According to HSEsol, AlIn3N3P (P3m1) has a calculated band gap of 0.00 eV.

According to r2SCAN, MgAu6Zn6 (P6/mmm) has a formation energy of -0.26 eV per atom.

According to r2SCAN, RhPd4Ag (Fddd) has a net magnetic moment of 0.42 μB per atom.

According to r2SCAN+rVV10, HgI2Na2S (Cmcm) has a mean Bader charge (Na) of 0.87 e, a mean Bader charge (Hg) of 0.50 e, a mean Bader charge (S) of -0.62 e and a mean Bader charge (I) of -0.81 e.

At the r2SCAN level, BiPt2Sn (Pmmn) shows a nearest neighbours (Pt–Sn) of 2.71 Å and a nearest neighbours (Pt–Bi) of 2.87 Å.

At the r2SCAN level, BaBiNO5 (Cm) shows a field gradient Vzz (Ba) of 4.12 ×10²¹ V/m², a field gradient's asymmetry (Ba) of 0.95, a quadrupole coupling size (Ba) of 23.5 MHz, a highest NQR line (Ba) of 13.4 MHz, a field gradient Vzz (Bi) of -40.0 ×10²¹ V/m² and a field gradient's asymmetry (Bi) of 0.40.

At the HSE06 level, a substitutional Ba impurity at the K site (BaK) in DyKS2 (R-3m) (remark: 4f levels left out) shows a transition level above valence band (+1/0) of 3.15 eV and a transition level below conduction band (+1/0) of 0.06 eV.

According to r2SCAN+rVV10, C2H2BF3IN (P21/c) has a nearest neighbours (C–H) of 1.09 Å, a nearest neighbours (C–N) of 1.15 Å, a nearest neighbours (B–F) of 1.37 Å and a nearest neighbours (C–I) of 2.15 Å.

According to r2SCAN, Rb2Zn(H2P2O7)2·2H2O (P-1) has a rms displacement at 298 K (H, a) of 0.183 Å, a rms displacement at 298 K (H, b) of 0.178 Å, a rms displacement at 298 K (H, c) of 0.169 Å, a rms displacement at 298 K (P, a) of 0.107 Å, a rms displacement at 298 K (P, b) of 0.119 Å and a rms displacement at 298 K (P, c) of 0.106 Å.

According to r2SCAN, Sm3NiAlS7 (P63) has a rms displacement at 298 K (Sm, c) of 0.091 Å, a rms displacement at 298 K (Sm, perpendicular to c) of 0.089 Å, a rms displacement at 298 K (Ni, c) of 0.095 Å, a rms displacement at 298 K (Ni, perpendicular to c) of 0.092 Å, a rms displacement at 298 K (Al, c) of 0.077 Å and a rms displacement at 298 K (Al, perpendicular to c) of 0.093 Å.

At the HSE06 level, a two-dimensional (2D) nanosheet of PtS6SnTi (Cm) (1L) shows a surface ionization energy of 6.77 eV.

According to r2SCAN+rVV10 shifted to the HSE06 gap, BrDyPo (Pmmn) has a refractive index at 589 nm (along a) of 2.93, a refractive index at 589 nm (along b) of 3.31 and a refractive index at 589 nm (along c) of 2.53.

According to r2SCAN, Ca6Cu2Sn7 (C2/m) (remark: metallic, and in good metals electrons carry most of the heat) has a bulk over shear modulus of 1.59, a longitudinal sound speed of 4.23 km/s, a transverse sound speed of 2.47 km/s, a mean sound speed of 2.74 km/s, a Debye temperature of 273 K and a minimum lattice thermal conductivity of 0.57 W/(m K).

According to HSE06, CaLa5N21OSi12 (Cm) has a calculated band gap of 4.38 eV.

According to r2SCAN+rVV10, Bi2Na8Te (Immm) has a field gradient Vzz (Bi) of -11.5 ×10²¹ V/m², a field gradient's asymmetry (Bi) of 0.35, a quadrupole coupling size (Bi) of 118 MHz, a highest NQR line (Bi) of 19.4 MHz, a field gradient Vzz (Te) of 8.11 ×10²¹ V/m² and a field gradient's asymmetry (Te) of 0.55.

According to r2SCAN, the (110) face of GaO8SbTi2 (Immm) has a surface energy of 1.16 J/m².